DFT results

Q: What does r2SCAN with HSE06 band edges give for a Li dopant on a Mg site in SrMg<sub>2</sub>N<sub>2</sub> (P-3m1) (Δμ at the growth limit of lowest defect ΔH<sub>f</sub>) (remark: further charges may be stable)?
A: The formation energy at the VBM for charge state 0 is 1.50 eV and the formation energy at the VBM for charge state -1 is 1.99 eV.

Task: estimate the DFT-PBEsol result for SrMnNiGa<sub>2</sub> (C2).
Answer: mass density 6.142 g cm⁻³, mean nearest-neighbour (NN) spacing 2.551 Å, a-axis length 5.667 Å, unit-cell edge length b 17.29 Å, c lattice constant 6.301 Å and angle β between the conventional lattice vectors a and c 116.5 °